PdAu4Zn in C2/m, no. 12 / r2SCAN / modulus of rigidity (G) 29.8 GPa / Young's modulus E 84.0 GPa / Poisson ratio 0.41 / mass per unit volume 16.2 g/cm^3 / bulk modulus (K) 155 GPa / universal elastic anisotropy index 1.6
MoP2O8 in P21212 / r2SCAN / Kurtz–Perry effective second-harmonic generation coefficient dKP 0.75 pm/V / largest second-harmonic generation d coefficient for all-parallel polarisations 1.03 pm/V / Miller coefficient 0.099 pm/V
Y2Ru3Rh in R-3m, no. 166 / r2SCAN / yttrium 4d density of states at the Fermi energy per eV per yttrium atom 0.25 / ruthenium 4d density of states at the Fermi energy per eV per ruthenium atom 1.12 / rhodium 4d density of states at the Fermi energy per eV per rhodium atom 0.61
double perovskite Sr2LuBiO6, Y(Lu) center, site fraction 1/4 / PET-MAD-S 1.6 (machine-learned potential) / substitution energy E_sub 0.10 eV
Sc3Si5 in Fdd2, no. 43 / r2SCAN / real part of the dielectric function at 633 nm 3.6 / dielectric loss factor ε″ at 633 nm wavelength 23
Ca2NiTe4O10Cl2 in P-1, at 300 K / r²SCAN+U / lattice thermal conductivity 1.4 W/mK / isotopically pure κph 1.4 W/mK / κph with boundary scattering for 100 nm grains 1.3 W/mK / thermal diffusivity α (lattice only) 0.72 mm²/s / constant-volume heat capacity 2.01 MJ/(m³ K) / heat-capacity-weighted relative anharmonic linewidth (% of phonon frequency) 3.6
C11H14O3S2 in P21 / r²SCAN+rVV10 / mean Bader basin volume V_Bader of C 10.2 Å³ / mean Bader basin volume V_Bader of H 6.4 Å³ / mean Bader basin volume V_Bader of O 18.7 Å³ / mean Bader basin volume V_Bader of S 16.5 Å³
Ba2CaCuSb2F14 in C2/c, no. 15 / r²SCAN+U / VBM offset between the two spin channels 0.00 eV / width of the fully spin-polarized energy window above the CBM 2.50 eV
orthorhombic Sb2Se3 in Pnma, Sb vacancy, site 4c at 0.03 0.25 0.17 / HSE06 (remark: further charges may be stable) / (3−/+) transition level above the valence band 0.69 eV / (3−/+) transition level below the conduction band 0.76 eV
Na2CdOF2 in P4/nmm, no. 129 / r²SCAN+rVV10 / modulus of rigidity (G) 42 GPa / Young's modulus E 108 GPa
CuGaxB1−xSe2 (x = 0.75) in I-42d, no. 122, randomly substituted solid solution / r2SCAN / alloy formation energy relative to the end members 17.8 meV per atom / enthalpic interaction parameter 0.381 eV per shared site / mass per unit volume 5.60 g/cm^3 / relative excess volume V^E/V_Vegard 0.0 %
Y2AuCuGe2 in P3m1, no. 156 / AM05 / mean atomic volume 19.3 Å³ per atom